First-principles data

With r²SCAN+rVV10, we obtain for cubic CmPdBi [F-43m] a size of the spin moment μ_S per curium atom with spin-orbit interaction included of 6.66 Bohr magnetons.

With DFT (r2SCAN), we obtain for monoclinic Co2Ni8Pt intermetallic [C2/m] a Co-site μ_spin magnitude (incl. SOC) of 2.03 Bohr magnetons, a Ni-site μ_spin magnitude (incl. SOC) of 0.80 Bohr magnetons, a Pt-site μ_spin magnitude (incl. SOC) of 0.30 Bohr magnetons and a total spin moment M_spin with spin–orbit coupling (SOC) of 9.89 μB per formula unit.

Calculations on K3CeU2S6 [C2/m] with r²SCAN+rVV10 yield a Ce-site μ_spin magnitude (incl. SOC) of 1.08 Bohr magnetons, a U-site μ_spin magnitude (incl. SOC) of 2.40 Bohr magnetons and a total spin moment M_spin with spin–orbit coupling (SOC) of 6.76 μB per formula unit.

Calculations on trigonal CdInPuCl6 (cadmium indium plutonium chloride) [P-31c] with r²SCAN+U yield a Pu-site μ_spin magnitude (incl. SOC) of 4.57 Bohr magnetons and a total spin moment M_spin with spin–orbit coupling (SOC) of 4.86 μB per formula unit.

With r²SCAN+U+rVV10, we obtain for monoclinic RbCoIrCl6 (rubidium cobalt iridium chloride) [C2] a Co-site μ_spin magnitude (incl. SOC) of 2.67 Bohr magnetons and a total spin moment M_spin with spin–orbit coupling (SOC) of 3.00 μB per formula unit.

With r²SCAN+rVV10, we obtain for tetragonal NpSbTe [P4/nmm] a Np-site μ_spin magnitude (incl. SOC) of 3.64 Bohr magnetons.

With DFT (r2SCAN), we obtain for monoclinic Lu3CmS6 [P21/m] a size of the spin moment μ_S per curium atom with spin-orbit interaction included of 6.57 Bohr magnetons.

With DFT (r2SCAN), we obtain for SrLaIrO6 [P-31c] an Ir-site μ_spin magnitude (incl. SOC) of 0.70 Bohr magnetons and a total spin moment M_spin with spin–orbit coupling (SOC) of 1.84 μB per formula unit.

Calculations on monoclinic FePa2S6 (iron protactinium sulfide) [P21/c] with DFT (r2SCAN) yield a Fe-site μ_spin magnitude (incl. SOC) of 3.32 Bohr magnetons.

With DFT (r2SCAN), we obtain for hexagonal Ti5MnSn3 intermetallic [P63/mcm] a Mn-site μ_spin magnitude (incl. SOC) of 2.02 Bohr magnetons.

With DFT (r2SCAN), we obtain for monoclinic KNpN2 (potassium neptunium nitride) [C2/m] a Np-site μ_spin magnitude (incl. SOC) of 1.56 Bohr magnetons.

Calculations on monoclinic NaCrPuO6 (sodium chromium plutonium oxide) [C2/c] with r²SCAN+U yield a Pu-site μ_spin magnitude (incl. SOC) of 2.28 Bohr magnetons and a total spin moment M_spin with spin–orbit coupling (SOC) of 2.88 μB per formula unit.